DFT results

Cs3As5O9 (P31m)
functional: r²SCAN
m_e*: 0.64 m0

CaSiF6 (R-3)
functional: r²SCAN
m_e*: 0.60 m0

Li₃OsO₄ (P2/c)
functional: r²SCAN
m_e*: 11.00 m0

CsKNa2S2 (P4mm)
functional: mBJ
m_e*: 0.42 m0

LiInAs (P3̄m1)
functional: HSE06
m_e*: 0.07 m0

ε-indium monoselenide
functional: r2SCAN+rVV10
m_e*: 0.12 m0
experiment: InSe (phase not stated): electron mass 0.143 m_e

Ca₃Al₂Te₆ (R3)
functional: PBEsol
m_e*: 1.13 m0

NaY(SeO3)2 (Pna21)
functional: r²SCAN
m_e*: 3.10 m0

Ca4AsS2Cl (I4/mmm)
functional: PBEsol
remark: doubtful
m_e*: 0.40 m0

BaSrLaNbO₆ (Cm)
functional: LDA
remark: doubtful
m_e*: 0.99 m0

Li₂Fe₃SnO₈ (Cc)
functional: r2SCAN+U
m_e*: 3.60 m0

InRhF₆ (C2/m), two-dimensional crystal, 1 layer
functional: rVV10
m_e*: 1.58 m0

TlV₃O₆(SeO₃)₂ (P6₃)
functional: r2SCAN+rVV10
m_e*: 11.00 m0

LaDy₃S₆ (P2₁/m)
functional: r²SCAN
m_e*: 0.73 m0

SrV₄O₁₀ (Cm)
functional: r2SCAN+U
m_e*: 3.40 m0

LaY2O4I (P4/mmm)
functional: r2SCAN+D3(BJ)-ATM
m_e*: 0.83 m0